NaNb5Se8 (No. 12)
functional: r²SCAN
cell volume V (Z = 2): 585.5 Å³

Na5LaW4O16 (No. 88)
functional: r²SCAN
cell volume V: 1511 Å³
number of atoms in the cell: 104

KBiFeSbO6 (No. 146)
functional: r²SCAN
cell volume V (hexagonal axes, 30 atoms): 378.9 Å³

Sr2TiNbO6 (No. 123)
functional: PBE
cell volume V (Z = 1): 128.5 Å³
volume per atom: 12.85 Å³

Ra2CrWO6 (No. 187)
functional: r²SCAN+U+rVV10
cell volume V: 282.2 Å³
number of atoms in the cell: 20

In2PAs (No. 115)
functional: GFN1-xTB (tight binding)
cell volume V: 109.0 Å³
number of formula units Z: 1

ordered Hg0.25Zn0.75Se0.25Te0.75 (No. 160)
functional: r²SCAN
cell volume V (hexagonal axes, 24 atoms): 688.5 Å³

Rb12U5IBr36 (P-1)
functional: r²SCAN+U
cell volume V: 2091 Å³
number of formula units Z: 1

ordered Hf0.25Zr0.25Ti0.5O2 (No. 115)
functional: MACE-MPA-0 (machine-learned potential)
cell volume V: 130.8 Å³
number of atoms in the cell: 12

Rb16PbHg7F32 (No. 123)
functional: r²SCAN0
cell volume V: 1153 Å³
number of formula units Z: 1

Ba2PtAu3Ge4 (No. 115)
functional: r²SCAN
cell volume V: 223.8 Å³
number of atoms in the cell: 10

TiTaNi2Al4 (Pmm2)
functional: PBE
cell volume V (Z = 1): 117.3 Å³

chalcopyrite CuGaSe2 (I-42d)
functional: PET-OMat-S (machine-learned potential)
cell volume V: 361.9 Å³
number of atoms in the cell: 16

LiVCoAl (No. 216)
functional: PET-OMat-S+D3(BJ) (machine-learned potential)
cell volume V (16 atoms): 183.3 Å³

SrZrSbAsO8 (Cm)
functional: SevenNet-0 (machine-learned potential)
cell volume V (24 atoms): 395.4 Å³

Mg3Si2GeP6 (P31m)
functional: r²SCAN
cell volume V (12 atoms): 259.8 Å³
volume per atom: 21.65 Å³